Simulation summary

Tl2MoO4 (space group C2) by r2SCAN -> maximum e_33 over all directions 0.41 C/m², maximum longitudinal piezoelectric strain constant 15.2 pC/N, max. piezo charge constant d (shear mode) 23.5 pC/N, absolute hydrostatic piezoelectric constant d_h 12.7 pC/N, maximum longitudinal piezoelectric voltage coefficient g_33* 94.0 mV m/N, largest electromechanical coupling k_t² 2.9 %
Cs₂HgSnTe₄ (space group #125) by r²SCAN+rVV10 -> magnetic moment per atom 0.00 μ_B/atom
C6H5IO (space group P21/c) by r²SCAN+rVV10 -> convex hull distance ΔE_hull 383 meV atom⁻¹, atomization energy per atom 4.73 eV/atom, calculated density 2.51 g/cm³, ΔH_f (incl. SOC) 0.058 eV/atom
Pb₃AsO₄F₃ (space group #1) by SevenNet-0 (machine-learned potential) -> min. optical phonon freq. at Γ (imag. as negative) 31.56 cm⁻¹
Ni₂TiO₄ (space group #65) by r²SCAN+U -> volume 10.5 Å³ per atom
RbDyO₂ (space group #166), F_O, at the defect's most favorable μ limit by r²SCAN with HSE06 band edges -> formation energy (E_F = E_g/2) 0.01 eV
YSc₂N₃ (space group #71), at T = 300 K by r2SCAN -> 50% thermal conductivity accumulation frequency 110 cm⁻¹, 90% thermal conductivity accumulation frequency 315 cm⁻¹
WAlO4 (space group Cmmm), +3.6% biaxial strain in the (010) plane by HSE06 -> min. optical phonon freq. at Γ (imag. as negative) -93.47 cm⁻¹
SrTaRh2 (space group P4/mmm), (001) surface by r2SCAN -> E_vac − E_F 2.10 eV
Li₂BaMnV₂O₈ (space group #147) by HSE06 -> largest unsigned sphere-projected magnetic moment among manganese sites 4.24 μB
LuRuZn₂ (space group #139) by PET-OMAD-S (machine-learned potential) -> min. optical phonon freq. at Γ (imag. as negative) 111.7 cm⁻¹
MgScRhO4 (space group Imma), electrons by HSE06 with spin–orbit coupling -> thermopower at 900 K for a doping level of 1e+18 cm⁻³ -652 μV/K, thermopower at 900 K for a doping level of 1e+19 cm⁻³ -456 μV/K, thermopower at 900 K for a doping level of 1e+20 cm⁻³ -275 μV/K, thermopower at 900 K for a doping level of 1e+21 cm⁻³ -142 μV/K
Rh₆Zn₃Al₂Ga (space group #65) by r2SCAN -> heat of formation -0.80 eV/atom
ZnScGaO₄ (space group #160), electron carriers by r²SCAN with spin–orbit coupling -> peak thermoelectric power factor per relaxation time at 300 K 2.5 ×10¹⁰ W/(m K² s), peak thermoelectric power factor per relaxation time at 600 K 6.7 ×10¹⁰ W/(m K² s), peak thermoelectric power factor per relaxation time at 900 K 12 ×10¹⁰ W/(m K² s)
ZrSe2 (space group R-3m), on the lattice of SnSe2 by rev-vdW-DF2 -> C33 29.67 GPa, C44 4.48 GPa, Poisson's ratio (Hill) 0.261
BaMgAu₂Al (space group #119) by r2SCAN -> Fermi-level density of states g(E_F) in the presence of SOC 0.45 per eV per atom